Simulation summary

When Er₇IrI₁₂ in R3̄, #148 is calculated with r²SCAN+rVV10, the Er 5d electron count per atom (filled states) is 2.0, the Ir 5d electron count per atom (filled states) is 7.7, the Ir 5d-band center vs. VBM (occupied states) is -2.96 eV, the I 5p electron count per atom (filled states) is 5.3 and the I 5p-band center vs. VBM (occupied states) is -4.40 eV.
When BaInGa in P6̄m2, #187 is calculated with r2SCAN, the Ba 5p electron count per atom (filled states) is 6.0, the Ba 5p-band center vs. EF (occupied states) is -13.82 eV, the In 5s electron count per atom (filled states) is 1.2, the In 5s-band center vs. EF (occupied states) is -5.60 eV, the In 5p electron count per atom (filled states) is 2.5 and the In 5p-band center vs. EF (occupied states) is -1.97 eV.
We ran r²SCAN+rVV10 on La6Ge2Te3S in C2/m and found that its Ge 4p electron count per atom (filled states) is 3.0, its Ge 4p-band center vs. EF (occupied states) is -1.37 eV, its Te 5s electron count per atom (filled states) is 1.6, its Te 5s-band center vs. EF (occupied states) is -11.81 eV, its Te 5p electron count per atom (filled states) is 4.4 and its Te 5p-band center vs. EF (occupied states) is -3.53 eV.
We ran r2SCAN on Y₂PtGa₈ in P4/mmm, #123 and found that its Ga 4p electron count per atom (filled states) is 1.9 and its Ga 4p-band center vs. EF (occupied states) is -3.65 eV.
When URh₂B₂C in I4/mmm, #139 is calculated with r2SCAN, the U 6d electron count per atom (filled states) is 2.3, the U 6d-band center vs. EF (occupied states) is -3.63 eV, the U 5f electron count per atom (filled states) is 2.8, the U 5f-band center vs. EF (occupied states) is -1.01 eV, the Rh 4d electron count per atom (filled states) is 8.1 and the Rh 4d-band center vs. EF (occupied states) is -3.17 eV.
We ran r2SCAN on Rh4Sn3As in Pm and found that its As 4s electron count per atom (filled states) is 1.6, its As 4s-band center vs. EF (occupied states) is -11.70 eV, its As 4p electron count per atom (filled states) is 3.3 and its As 4p-band center vs. EF (occupied states) is -4.18 eV.
We ran r2SCAN on CaSc₂Pd₉ in R3̄m, #166 and found that its Sc 3d electron count per atom (filled states) is 1.6, its Sc 3d-band center vs. EF (occupied states) is -2.52 eV, its Pd 4d electron count per atom (filled states) is 9.4 and its Pd 4d-band center vs. EF (occupied states) is -2.90 eV.
We ran r2SCAN on Au2Sn2Bi in P4/mbm and found that its Au 5d electron count per atom (filled states) is 9.6, its Au 5d-band center vs. EF (occupied states) is -4.81 eV, its Sn 5s electron count per atom (filled states) is 1.8, its Sn 5s-band center vs. EF (occupied states) is -6.64 eV, its Sn 5p electron count per atom (filled states) is 2.4 and its Sn 5p-band center vs. EF (occupied states) is -3.60 eV.
When Y₃Ru₄Ga₄ in I4̄3m, #217 is calculated with r2SCAN, the Ga 4p electron count per atom (filled states) is 2.2 and the Ga 4p-band center vs. EF (occupied states) is -2.68 eV.
When BaSr2Te3 in P-3m1 is calculated with r²SCAN+rVV10, the Ba 5p electron count per atom (filled states) is 6.0, the Ba 5p-band center vs. VBM (occupied states) is -12.65 eV, the Te 5s electron count per atom (filled states) is 1.8, the Te 5s-band center vs. VBM (occupied states) is -9.59 eV, the Te 5p electron count per atom (filled states) is 5.4 and the Te 5p-band center vs. VBM (occupied states) is -1.19 eV.
We ran r2SCAN on TaMn in Pm3̄m, #221 and found that its Ta 5d electron count per atom (filled states) is 4.0, its Ta 5d-band center vs. EF (occupied states) is -2.82 eV, its Mn 3d electron count per atom (filled states) is 6.0 and its Mn 3d-band center vs. EF (occupied states) is -1.90 eV.
When Hf₆RhBi₂ in P6̄2m, #189 is calculated with r2SCAN, the Bi 6p electron count per atom (filled states) is 3.6 and the Bi 6p-band center vs. EF (occupied states) is -3.90 eV.
We ran r2SCAN on Ti₄Co₄Si₇ in I4/mmm, #139 and found that its Ti 3d electron count per atom (filled states) is 3.0, its Ti 3d-band center vs. EF (occupied states) is -2.13 eV, its Co 3d electron count per atom (filled states) is 8.1, its Co 3d-band center vs. EF (occupied states) is -2.42 eV, its Si 3p electron count per atom (filled states) is 2.9 and its Si 3p-band center vs. EF (occupied states) is -4.36 eV.
When C₄H₈Cl₂O in C2/c, #15 is calculated with r²SCAN+rVV10, the C 2p electron count per atom (filled states) is 2.8, the C 2p-band center vs. VBM (occupied states) is -4.85 eV, the H 1s electron count per atom (filled states) is 0.6, the H 1s-band center vs. VBM (occupied states) is -4.80 eV, the O 2p electron count per atom (filled states) is 4.6 and the O 2p-band center vs. VBM (occupied states) is -3.12 eV.
When Ba2SbI in R-3m is calculated with r²SCAN+rVV10, the I 5p electron count per atom (filled states) is 5.7 and the I 5p-band center vs. VBM (occupied states) is -3.71 eV.
We ran r2SCAN on Ba₂Pt₆GaB in R3̄m, #166 and found that its Ba 5p electron count per atom (filled states) is 6.0, its Ba 5p-band center vs. EF (occupied states) is -12.95 eV, its Pt 5d electron count per atom (filled states) is 9.1, its Pt 5d-band center vs. EF (occupied states) is -2.98 eV, its Ga 4s electron count per atom (filled states) is 1.3 and its Ga 4s-band center vs. EF (occupied states) is -6.99 eV.
When Y₂Cu₂Ga₃ in Cmcm, #63 is calculated with r2SCAN, the Ga 4p electron count per atom (filled states) is 2.5 and the Ga 4p-band center vs. EF (occupied states) is -2.31 eV.
We ran r²SCAN+rVV10 on NaPaCl14 in P1 and found that its Pa 6d electron count per atom (filled states) is 2.5, its Pa 5f electron count per atom (filled states) is 1.6, its Pa 5f-band center vs. VBM (occupied states) is -1.79 eV, its Cl 3p electron count per atom (filled states) is 5.1 and its Cl 3p-band center vs. VBM (occupied states) is -2.21 eV.
When Ba₃CoO₄ in C2/c, #15 is calculated with r²SCAN+U, the Ba 5p electron count per atom (filled states) is 5.9, the Ba 5p-band center vs. VBM (occupied states) is -11.53 eV, the Co 3d electron count per atom (filled states) is 7.2, the Co 3d-band center vs. VBM (occupied states) is -3.15 eV, the O 2p electron count per atom (filled states) is 5.3 and the O 2p-band center vs. VBM (occupied states) is -1.96 eV.
When Y2Co2Ga in Immm is calculated with r2SCAN, the Ga 4p electron count per atom (filled states) is 2.7 and the Ga 4p-band center vs. EF (occupied states) is -2.52 eV.
When SrCu₂SiP in I4mm, #107 is calculated with r2SCAN, the Cu 3d electron count per atom (filled states) is 9.7, the Cu 3d-band center vs. EF (occupied states) is -3.44 eV, the Si 3p electron count per atom (filled states) is 3.5, the Si 3p-band center vs. EF (occupied states) is -3.24 eV, the P 3p electron count per atom (filled states) is 4.3 and the P 3p-band center vs. EF (occupied states) is -3.85 eV.
When HfZrAu₂Ga₂ in P6̄m2, #187 is calculated with r2SCAN, the Hf 5d electron count per atom (filled states) is 3.0, the Hf 5d-band center vs. EF (occupied states) is -2.65 eV, the Zr 4d electron count per atom (filled states) is 3.1, the Zr 4d-band center vs. EF (occupied states) is -2.55 eV, the Au 5d electron count per atom (filled states) is 9.4 and the Au 5d-band center vs. EF (occupied states) is -5.67 eV.
When MnIrO₆ in C2, #5 is calculated with r²SCAN+rVV10, the Mn 3d electron count per atom (filled states) is 4.8, the Mn 3d-band center vs. VBM (occupied states) is -3.67 eV, the Ir 5d electron count per atom (filled states) is 5.8, the Ir 5d-band center vs. VBM (occupied states) is -5.99 eV, the O 2p electron count per atom (filled states) is 4.6 and the O 2p-band center vs. VBM (occupied states) is -3.33 eV.
When LaPt₂Al₃ in C2/m, #12 is calculated with r2SCAN, the Al 3p electron count per atom (filled states) is 2.1 and the Al 3p-band center vs. EF (occupied states) is -3.56 eV.